Simulation summary

At the PBEsol level, GeO in Fm-3m shows a conventional cell volume (Z = 4) of 103.8 Å³.
According to MACE-MPA-0 (machine-learned potential), Au2S3 in Fdd2 has a conventional cell volume of 893.6 Å³ and a number of atoms in the cell of 40.
According to PBEsol, Cr5NiS8 in P2/m has a conventional cell volume of 212.6 Å³ and a number of formula units Z of 1.
At the GAM level, Sr2RhGa in R3m shows a conventional cell volume (hexagonal axes) of 399.4 Å³, a number of atoms in the cell of 12 and a volume per atom of 33.28 Å³.
At the r2SCAN level, Cd2Zn3S5 in R3m shows a conventional cell volume (hexagonal axes) of 653.7 Å³ and a number of formula units Z of 3.
According to r2SCAN, Ti6Fe5Ru in Immm has a conventional cell volume of 312.0 Å³ and a number of atoms in the cell of 24.
At the r²SCAN+rVV10 level, CdMgZn3S2Te3 in Cm shows a conventional cell volume (20 atoms) of 525.8 Å³ and a volume per atom of 26.29 Å³.
According to optB88-vdW, hexagonal Mn5Si3 has a conventional cell volume (16 atoms) of 184.8 Å³.
According to r2SCAN, BaNiSb in P-6m2 has a conventional cell volume (3 atoms) of 84.18 Å³.
According to PBE, CaTiN2 in P21/c has a conventional cell volume of 251.5 Å³ and a number of atoms in the cell of 16.
At the PBE level, SrPtIn2 in Cmcm shows a conventional cell volume of 402.4 Å³ and a number of formula units Z of 4.
At the PET-OMat-S (machine-learned potential) level, tetragonal BaMoO4 shows a conventional cell volume (Z = 4) of 418.1 Å³.
At the PBEsol level, Ag2GaBSe4 in Ama2 shows a conventional cell volume (32 atoms) of 696.6 Å³ and a volume per atom of 21.77 Å³.
At the MACE-MPA-0 (machine-learned potential) level, PbTiO3 in R32 shows a conventional cell volume (hexagonal axes, 30 atoms) of 415.5 Å³ and a volume per atom of 13.85 Å³.
According to r2SCAN, K16Na16(TeSO2)(TeO3)15 in P1 has a conventional cell volume of 1828 Å³ and a number of atoms in the cell of 96.
According to r2SCAN, ZnBeSe2 in Pmn21 has a conventional cell volume (Z = 2) of 159.0 Å³.
At the SevenNet-0 (machine-learned potential) level, BaHfO2 in R3m shows a conventional cell volume (hexagonal axes) of 246.1 Å³ and a number of atoms in the cell of 12.
According to r²SCAN+U+rVV10, FeCl3 in P63/mcm has a conventional cell volume (8 atoms) of 192.7 Å³.
According to MS2, MgNi in P4/mmm has a conventional cell volume of 27.10 Å³ and a number of formula units Z of 1.
According to PET-OMat-S (machine-learned potential), W5Te8 in P-3m1 has a conventional cell volume of 316.6 Å³, a number of formula units Z of 1 and a volume per atom of 24.36 Å³.
According to PET-OMat-S (machine-learned potential), TlGa4AlP6 in P3m1 has a conventional cell volume of 263.8 Å³, a number of atoms in the cell of 12 and a volume per atom of 21.98 Å³.
According to EAM (force field), Ta2MoFe in P4/mmm has a conventional cell volume (Z = 1) of 61.56 Å³.
At the PBEsol level, Al3As2P in P3m1 shows a conventional cell volume of 132.0 Å³, a number of formula units Z of 1 and a volume per atom of 22.00 Å³.
At the r2SCAN level, FeTlO3 in R-3 (remark: not the ground state) shows a conventional cell volume (hexagonal axes) of 436.8 Å³, a number of atoms in the cell of 30 and a volume per atom of 14.56 Å³.